CrI3Rb in C2/c by r2SCAN+U+rVV10 shifted to the HSE06 gap → calculated onset above band gap 0.08 eV, onset of direct absorption at 10 per μm 3.62 eV, direct absorption at 589 nm 0.00 per μm, efficiency of an ideal solar cell 0.5 μm thick by direct absorption 8.9 %
TlSbP2Se6 in P21 by r2SCAN+rVV10 shifted to the HSE06 gap → calculated onset above band gap 0.17 eV, onset of direct absorption at 10 per μm 2.46 eV, direct absorption at 589 nm 0.00 per μm, efficiency of an ideal solar cell 0.5 μm thick by direct absorption 16.8 %
PbRa2Se3 in Immm by r2SCAN shifted to the HSE06 gap with spin–orbit coupling → calculated onset above band gap 0.06 eV, onset of direct absorption at 10 per μm 2.26 eV, direct absorption at 589 nm 0.00 per μm, efficiency of an ideal solar cell 0.5 μm thick by direct absorption 18.5 %
KNbPSe5 in C2/m by r2SCAN+rVV10 shifted to the HSE06 gap → calculated onset above band gap 0.19 eV, onset of direct absorption at 10 per μm 2.40 eV, direct absorption at 589 nm 1.0 per μm, efficiency of an ideal solar cell 0.5 μm thick by direct absorption 26.9 %
AlTe2Y in Pm by r2SCAN+rVV10 shifted to the HSE06 gap → calculated onset above band gap 0.13 eV, onset of direct absorption at 10 per μm 1.07 eV, direct absorption at 589 nm 52 per μm, efficiency of an ideal solar cell 0.5 μm thick by direct absorption 4.3 %
GaLaTe2 in R-3m by r2SCAN+rVV10 shifted to the HSE06 gap → calculated onset above band gap 1.19 eV, onset of direct absorption at 10 per μm 2.41 eV, direct absorption at 589 nm 3.7 per μm, efficiency of an ideal solar cell 0.5 μm thick by direct absorption 6.3 %
BePo in P63mc by r2SCAN shifted to the HSE06 gap with spin–orbit coupling → calculated onset above band gap 0.35 eV, onset of direct absorption at 10 per μm 2.96 eV, direct absorption at 589 nm 2.2 per μm, efficiency of an ideal solar cell 0.5 μm thick by direct absorption 20.2 %
Li2PbRuF8 in C2/m by r2SCAN shifted to the HSE06 gap → calculated onset above band gap 0.12 eV, onset of direct absorption at 10 per μm 6.19 eV, direct absorption at 589 nm 0.00 per μm, efficiency of an ideal solar cell 0.5 μm thick by direct absorption 1.9 %
Cl7CsIn2Sn2 in Imm2 by r2SCAN+rVV10 shifted to the HSE06 gap → calculated onset above band gap 0.02 eV, onset of direct absorption at 10 per μm 2.69 eV, direct absorption at 589 nm 0.00 per μm, efficiency of an ideal solar cell 0.5 μm thick by direct absorption 16.9 %
VO2 in P1 by r2SCAN+U shifted to the HSE06 gap → calculated onset above band gap 0.12 eV, onset of direct absorption at 10 per μm 2.24 eV, direct absorption at 589 nm 3.2 per μm, efficiency of an ideal solar cell 0.5 μm thick by direct absorption 22.0 %
C7H2N4O4 in P21/c by r2SCAN+rVV10 shifted to the HSE06 gap → calculated onset above band gap 0.06 eV, onset of direct absorption at 10 per μm 2.40 eV, direct absorption at 589 nm 0.00 per μm, efficiency of an ideal solar cell 0.5 μm thick by direct absorption 15.3 %
CdF4Na in P21/c by r2SCAN shifted to the HSE06 gap → calculated onset above band gap 0.05 eV, onset of direct absorption at 10 per μm 1.54 eV, efficiency of an ideal solar cell 0.5 μm thick by direct absorption 30.3 %